First-principles data

Compound, Symmetry, Functional, CIELAB lightness L*, CIE a*, CIE 1976 b* coordinate, Colour coordinate C* (CIELAB)
AgPdY2, "P21/m, No. 11", r2SCAN, 78, -2, 10, 10
PtY2Se, "R-3m, No. 166", r2SCAN, 59, 13, 8, 15
Zn2Cu15Ca2, "R-3m, No. 166", r2SCAN, 85, 5, 3, 6
Ni2ZnAl, P4/mmm, r2SCAN, 76, 0.00, 11, 11
U3ScCs2O12, "R-3m, No. 166", r2SCAN, 43, 1, -9, 9
Co4Hf3Mg, "R-3m, No. 166", r2SCAN, 74, 1, -2, 2
AlPd2Mg8, "C2/m, No. 12", r2SCAN, 94, -1, 1, 1
Sc6MgCu5, Cmmm, r2SCAN, 70, 5, 4, 7